compound	space group	functional	conventional cell volume [Å³]	number of atoms in the cell
Cu₁₄AgGa	Amm2	r²SCAN	384.6	32